Simulation summary

formula; space group; theory; result
CuLi2O8W2; P-1, No. 2; r2SCAN; "cell volume V 138.9 Å³; number of atoms in the cell 13; volume per atom 10.68 Å³"
As4K4Mn2Si; I-42m, No. 121; r2SCAN+rVV10; "cell volume V (Z = 2) 583.4 Å³; volume per atom 26.52 Å³"
GaLuO3; P63cm, No. 185; HSE06; "cell volume V 356.1 Å³; number of formula units Z 6; volume per atom 11.87 Å³"
GeO6Ti2; C222, No. 21; PBE; cell volume V (Z = 2) 346.2 Å³
EuGe2; P-3m1, No. 164; r2SCAN; "cell volume V 71.40 Å³; number of atoms in the cell 3"
Rb2Tl5Mn2F11; Amm2; r2SCAN; "cell volume V (40 atoms) 762.0 Å³; volume per atom 19.05 Å³"
LaRbSe2; P-3m1, No. 164; WC; "cell volume V 134.2 Å³; number of formula units Z 1"
Mn2Se4Sn; Cmmm, No. 65; r2SCAN+rVV10; "cell volume V 316.7 Å³; number of atoms in the cell 14"
NTiV; P4/nmm, No. 129; PBEsol; "cell volume V 64.63 Å³; number of atoms in the cell 6"
BeGeP4SnZn; I-4, No. 82; PBEsol; "cell volume V (16 atoms) 313.4 Å³; volume per atom 19.59 Å³"
Al2Cl8KRb; Cmmm, No. 65; r2SCAN+rVV10; "cell volume V 620.0 Å³; number of atoms in the cell 24; volume per atom 25.84 Å³"
B2CPrPt2; I4/mmm, No. 139; r2SCAN; cell volume V (12 atoms) 160.1 Å³
Cu2HgS2Se2Sn; P1, No. 1; PBEsol; cell volume V (Z = 2) 358.5 Å³
Co3Fe3Pd; R3, No. 146; revPBE; "cell volume V (hexagonal axes) 259.2 Å³; number of formula units Z 3"
AuFe6Mn2N9; R-3m, No. 166; r2SCAN; cell volume V (hexagonal axes, Z = 3) 582.7 Å³
O5PV; C2/m, No. 12; PBEsol; cell volume V (Z = 4) 331.0 Å³
FLiO2V; Cc, No. 9; r2SCAN+rVV10; "cell volume V (Z = 4) 189.4 Å³; volume per atom 9.470 Å³"
zinc blende AsIn; F-43m, No. 216; PBEsol; "cell volume V 225.9 Å³; number of formula units Z 4; volume per atom 28.24 Å³"
LiO; P42/mnm, No. 136; PET-MAD-S 1.6+D3(BJ) (machine-learned potential); "cell volume V 74.90 Å³; number of atoms in the cell 8"
C2TaW; P63mc, No. 186; r2SCAN; cell volume V (Z = 4) 172.5 Å³
Cu8Ti3; C2/m, No. 12; EAM (force field); "cell volume V (Z = 2) 299.9 Å³; volume per atom 13.63 Å³"
RbCl; Pm-3m; r2SCAN+rVV10; "cell volume V (Z = 1) 58.68 Å³; volume per atom 29.34 Å³"
Ge5Si4Ta; I-4m2, No. 119; GFN1-xTB (tight binding); cell volume V (20 atoms) 454.8 Å³
AgAl2Ti; P4/mmm, No. 123; r2SCAN; cell volume V (Z = 1) 64.37 Å³